Task: estimate the PET-OMAD-S (machine-learned potential) result for LiRuIn2 (Fm-3m).
Answer: unit cell volume (16 atoms) 265.7 Å³

Q: What does PET-OMat-S (machine-learned potential) give for Ti3Pt3GeSi2 (P-62m)?
A: The unit cell volume (9 atoms) is 139.0 Å³.